MgVO2 [C2/m] / GGA-PBEsol / volume of the unit cell 74.32 Å³ / number of atoms in the cell 8 / volume per atom 9.290 Å³
Pb3Se2S [Cmcm] / MACE-MPA-0 (machine-learned potential) / volume of the unit cell 708.7 Å³ / number of formula units Z 4 / volume per atom 29.53 Å³
cubic double perovskite Cs2AgInBr6 / r²SCAN / volume of the unit cell (Z = 4) 1355 Å³
V3W4Cr [P4/mmm] / r²SCAN / volume of the unit cell (Z = 1) 113.7 Å³ / volume per atom 14.21 Å³
CrW5O18 [P21] / r²SCAN / volume of the unit cell (48 atoms) 658.1 Å³ / volume per atom 13.71 Å³
La3Ni2B2N3 [I4/mmm] / GGA-PBE / volume of the unit cell 283.8 Å³ / number of formula units Z 2
A-type Sc2O3 / PET-OMat-S (machine-learned potential) / volume of the unit cell 56.36 Å³ / number of formula units Z 1
HfTa3Ga2 [Fmm2] / r²SCAN / volume of the unit cell 415.2 Å³ / number of atoms in the cell 24
Zr2CoRuSi2 [C2/m] / r²SCAN / volume of the unit cell (12 atoms) 184.7 Å³
Cd4HgS4Se [R3m] / Stillinger-Weber (force field) / volume of the unit cell (hexagonal axes) 763.3 Å³ / number of formula units Z 3
Co9CuPd2 [Immm] / MACE-MPA-0 (machine-learned potential) / volume of the unit cell (24 atoms) 285.7 Å³
Lu2GeO5 [Pnnm] / r²SCANh / volume of the unit cell (32 atoms) 513.6 Å³ / volume per atom 16.05 Å³
Cs2Rb5Au3O2 [I4/mmm] / r²SCAN / volume of the unit cell (24 atoms) 877.9 Å³
MgLaSn [I4/mmm] / r²SCAN / volume of the unit cell (Z = 4) 347.8 Å³ / volume per atom 28.99 Å³
GeSi2N4 [P21/m] / PET-MAD-S 1.6 (machine-learned potential) / volume of the unit cell 153.9 Å³ / number of formula units Z 2
RhCo4Al5 [P4/mmm] / GGA-PBEsol / volume of the unit cell 116.5 Å³ / number of atoms in the cell 10